DFT results

CrFe$_2$Ir$_9$ (space group P4/mmm) by r2SCAN -> magnitude of the Cr spin magnetic moment with spin-orbit coupling 2.19 Bohr magnetons, magnitude of the Fe spin magnetic moment with spin-orbit coupling 3.20 Bohr magnetons